DFT results

HSE06 + spin-orbit coupling predicts that In$_2$SiS$_3$ [P-1] has a S (undoped, highest-σ direction, 600 K) of -282 μV/K, a S (undoped, highest-σ direction, 900 K) of -186 μV/K, an intrinsic thermopower along the second most conductive direction at 600 K of 402 μV/K, an intrinsic thermopower along the second most conductive direction at 900 K of 308 μV/K, a zero-doping Seebeck coefficient at 600 K in the third most conductive principal direction of 228 μV/K and a zero-doping Seebeck coefficient at 900 K in the third most conductive principal direction of 170 μV/K.
r2SCAN + spin-orbit coupling gives GaPd [P2$_1$3] (remark: The undoped crystal's own electrons and holes change the coefficient by 10 μV/K or more up to 10²¹ per cm³ at 300 K, up to 10²¹ at 600 K and up to 10²¹ at 900 K, and the second set's often at heavier doping and lower temperature too. Those values hang on the overlap, and on giving electrons and holes the same relaxation time. HSE06 gives these bands no gap) a Seebeck coefficient α at 300 K without doping of 8 μV/K, a Seebeck coefficient α at 600 K without doping of 16 μV/K and a Seebeck coefficient α at 900 K without doping of 20 μV/K.
HSE06 + spin-orbit coupling gives CuBiSrSe$_3$ [P2$_1$/m] a Seebeck coefficient α at 600 K without doping of -370 μV/K and a Seebeck coefficient α at 900 K without doping of -241 μV/K.
HSE06 + spin-orbit coupling predicts that In$_3$AgSe$_5$ [P1] has a Seebeck coefficient α at 900 K without doping of -533 μV/K.
HSE06 + spin-orbit coupling predicts that PdAu2F6 [P-1] has a Seebeck coefficient α at 900 K without doping of -868 μV/K.
r2SCAN + spin-orbit coupling gives Y$_4$N$_2$Te$_2$Se [C2/m] (remark: The undoped crystal's own electrons and holes change the coefficient by 10 μV/K or more up to 10¹⁸ per cm³ at 600 K and up to 10¹⁹ at 900 K, and the second set's often at heavier doping and lower temperature too. Those values hang on the gap, and on giving electrons and holes the same relaxation time. r2SCAN usually makes a gap too narrow. HSE06 gives these bands a gap of 1.05 eV) a Seebeck coefficient α at 600 K without doping of 175 μV/K and a Seebeck coefficient α at 900 K without doping of 114 μV/K.
r2SCAN + spin-orbit coupling gives SnCdAsP [I2$_1$2$_1$2$_1$] (remark: The undoped crystal's own electrons and holes change the coefficient by 10 μV/K or more up to 10¹⁸ per cm³ at 600 K and up to 10¹⁹ at 900 K, and the second set's often at heavier doping and lower temperature too. Those values, of which some even have their sign reversed, hang on the gap, and on giving electrons and holes the same relaxation time. r2SCAN usually makes a gap too narrow. HSE06 gives these bands a gap of 0.75 eV) a c-axis Seebeck coefficient α$_c$ (undoped, T = 300 K) of -490 μV/K, a c-axis Seebeck coefficient α$_c$ (undoped, T = 600 K) of -247 μV/K and a c-axis Seebeck coefficient α$_c$ (undoped, T = 900 K) of -156 μV/K.
r2SCAN + spin-orbit coupling gives PtO [P42/mmc] (remark: The undoped crystal's own electrons and holes change the coefficient by 10 μV/K or more up to 10²⁰ per cm³ at 300 K, up to 10²¹ at 600 K and up to 10²¹ at 900 K, and the second set's often at heavier doping and lower temperature too. Those values hang on the overlap, and on giving electrons and holes the same relaxation time. r2SCAN can close a real gap) an undoped a-axis Seebeck coefficient at 300 K of 46 μV/K, an undoped a-axis Seebeck coefficient at 600 K of 96 μV/K, an undoped a-axis Seebeck coefficient at 900 K of 109 μV/K, a c-axis Seebeck coefficient α$_c$ (undoped, T = 300 K) of -69 μV/K, a c-axis Seebeck coefficient α$_c$ (undoped, T = 600 K) of -123 μV/K and a c-axis Seebeck coefficient α$_c$ (undoped, T = 900 K) of -162 μV/K.
HSE06 + spin-orbit coupling gives GaSrSbO [P6$_3$mc] a Seebeck coefficient α at 900 K without doping of -53 μV/K.
r2SCAN + spin-orbit coupling gives ordered Sn$_{0.5}$Ge$_{0.5}$S [Pmc2$_1$] (remark: The undoped crystal's own electrons and holes change the coefficient by 10 μV/K or more up to 10¹⁸ per cm³ at 900 K, and the second set's often at heavier doping and lower temperature too. Those values hang on the gap, and on giving electrons and holes the same relaxation time. r2SCAN usually makes a gap too narrow. HSE06 gives these bands a gap of 1.28 eV) a Seebeck coefficient α at 600 K without doping of -200 μV/K and a Seebeck coefficient α at 900 K without doping of -211 μV/K.
HSE06 + spin-orbit coupling gives Al$_2$GaAs$_3$ [Cc] a S (undoped, highest-σ direction, 900 K) of -266 μV/K, an intrinsic thermopower along the second most conductive direction at 900 K of -244 μV/K and a zero-doping Seebeck coefficient at 900 K in the third most conductive principal direction of -247 μV/K.
r2SCAN + spin-orbit coupling predicts that PrAgPb [P63mc] (remark: The undoped crystal's own electrons and holes change the coefficient by 10 μV/K or more up to 10²⁰ per cm³ at 300 K, up to 10²⁰ at 600 K and up to 10²⁰ at 900 K, and the second set's often at heavier doping and lower temperature too. Those values, of which some even have their sign reversed, hang on the overlap, and on giving electrons and holes the same relaxation time. r2SCAN can close a real gap. In the DFT code and without spin-orbit coupling, HSE06 gives these bands no gap) has a Seebeck coefficient α at 300 K without doping of -23 μV/K, a Seebeck coefficient α at 600 K without doping of -33 μV/K and a Seebeck coefficient α at 900 K without doping of -33 μV/K.
HSE06 + spin-orbit coupling gives MgHgSe2 [Pmn21] an undoped a-axis Seebeck coefficient at 900 K of -207 μV/K, an undoped b-axis Seebeck coefficient at 900 K of -759 μV/K and a c-axis Seebeck coefficient α$_c$ (undoped, T = 900 K) of -557 μV/K.
r2SCAN + spin-orbit coupling predicts that ErB2C2 [P4/mbm] (remark: The undoped crystal's own electrons and holes change the coefficient by 10 μV/K or more up to 10²¹ per cm³ at 300 K, up to 10²¹ at 600 K and up to 10²¹ at 900 K, and the second set's often at heavier doping and lower temperature too. Those values, of which some even have their sign reversed, hang on the overlap, and on giving electrons and holes the same relaxation time. r2SCAN can close a real gap. In the DFT code and without spin-orbit coupling, HSE06 gives these bands no gap) has an undoped a-axis Seebeck coefficient at 300 K of -2 μV/K, an undoped a-axis Seebeck coefficient at 600 K of -3 μV/K, an undoped a-axis Seebeck coefficient at 900 K of -5 μV/K, a c-axis Seebeck coefficient α$_c$ (undoped, T = 300 K) of -14 μV/K, a c-axis Seebeck coefficient α$_c$ (undoped, T = 600 K) of -24 μV/K and a c-axis Seebeck coefficient α$_c$ (undoped, T = 900 K) of -30 μV/K.
HSE06 + spin-orbit coupling predicts that HgAsP [P3m1] has a Seebeck coefficient α at 300 K without doping of -360 μV/K, a Seebeck coefficient α at 600 K without doping of -191 μV/K and a Seebeck coefficient α at 900 K without doping of -134 μV/K.
r2SCAN + spin-orbit coupling gives InHg$_2$AgSe$_4$ [Cm] (remark: The undoped crystal's own electrons and holes change the coefficient by 10 μV/K or more up to 10¹⁹ per cm³ at 300 K, up to 10²⁰ at 600 K and up to 10²⁰ at 900 K, and the second set's often at heavier doping and lower temperature too. Those values, of which some even have their sign reversed, hang on the gap, and on giving electrons and holes the same relaxation time. r2SCAN usually makes a gap too narrow. HSE06 gives these bands a gap of 0.23 eV) a zero-doping Seebeck coefficient at 300 K in the third most conductive principal direction of -81 μV/K, a zero-doping Seebeck coefficient at 600 K in the third most conductive principal direction of -95 μV/K and a zero-doping Seebeck coefficient at 900 K in the third most conductive principal direction of -102 μV/K.
r2SCAN + spin-orbit coupling predicts that CaAgBi [P63mc] (remark: The undoped crystal's own electrons and holes change the coefficient by 10 μV/K or more up to 10²⁰ per cm³ at 300 K, up to 10²⁰ at 600 K and up to 10²⁰ at 900 K, and the second set's often at heavier doping and lower temperature too. Those values, of which some even have their sign reversed, hang on the overlap, and on giving electrons and holes the same relaxation time. r2SCAN can close a real gap. HSE06 gives these bands no gap) has a Seebeck coefficient α at 300 K without doping of -44 μV/K, a Seebeck coefficient α at 600 K without doping of -62 μV/K and a Seebeck coefficient α at 900 K without doping of -71 μV/K.
r2SCAN + spin-orbit coupling gives ScSbS3 [P21/m] (remark: The undoped crystal's own electrons and holes change the coefficient by 10 μV/K or more up to 10¹⁸ per cm³ at 900 K, and the second set's often at heavier doping and lower temperature too. Those values hang on the gap, and on giving electrons and holes the same relaxation time. r2SCAN usually makes a gap too narrow. HSE06 gives these bands a gap of 1.31 eV) a Seebeck coefficient α at 600 K without doping of 125 μV/K and a Seebeck coefficient α at 900 K without doping of 96 μV/K.
r2SCAN + spin-orbit coupling predicts that CuLa$_2$SbS$_5$ [Ima2] has an undoped a-axis Seebeck coefficient at 900 K of -594 μV/K, an undoped b-axis Seebeck coefficient at 900 K of -382 μV/K and a c-axis Seebeck coefficient α$_c$ (undoped, T = 900 K) of 58 μV/K.
r2SCAN + spin-orbit coupling gives ZnIn2GeN4 [I-42m] (remark: The undoped crystal's own electrons and holes change the coefficient by 10 μV/K or more up to 10¹⁹ per cm³ at 900 K, and the second set's often at heavier doping and lower temperature too. Those values hang on the gap, and on giving electrons and holes the same relaxation time. r2SCAN usually makes a gap too narrow. HSE06 gives these bands a gap of 1.54 eV) an undoped a-axis Seebeck coefficient at 600 K of -513 μV/K, an undoped a-axis Seebeck coefficient at 900 K of -329 μV/K, a c-axis Seebeck coefficient α$_c$ (undoped, T = 600 K) of -458 μV/K and a c-axis Seebeck coefficient α$_c$ (undoped, T = 900 K) of -290 μV/K.
HSE06 + spin-orbit coupling gives BaAg2GeS4 [I-42m] a Seebeck coefficient α at 900 K without doping of -420 μV/K.
r2SCAN + spin-orbit coupling predicts that Zn$_2$CaSb$_2$ [P-3m1] (remark: The undoped crystal's own electrons and holes change the coefficient by 10 μV/K or more up to 10¹⁹ per cm³ at 300 K, up to 10¹⁹ at 600 K and up to 10²⁰ at 900 K, and the second set's often at heavier doping and lower temperature too. Those values, of which some even have their sign reversed, hang on the overlap, and on giving electrons and holes the same relaxation time. r2SCAN can close a real gap. HSE06 gives these bands a gap of 0.27 eV) has a Seebeck coefficient α at 300 K without doping of -79 μV/K, a Seebeck coefficient α at 600 K without doping of -82 μV/K and a Seebeck coefficient α at 900 K without doping of -83 μV/K.
HSE06 + spin-orbit coupling gives InScS$_2$ [R-3m] an undoped a-axis Seebeck coefficient at 600 K of -102 μV/K, an undoped a-axis Seebeck coefficient at 900 K of -118 μV/K, a c-axis Seebeck coefficient α$_c$ (undoped, T = 600 K) of 493 μV/K and a c-axis Seebeck coefficient α$_c$ (undoped, T = 900 K) of 350 μV/K.
HSE06 + spin-orbit coupling gives SiTe2 [I-42d] an undoped a-axis Seebeck coefficient at 900 K of -74 μV/K and a c-axis Seebeck coefficient α$_c$ (undoped, T = 900 K) of -177 μV/K.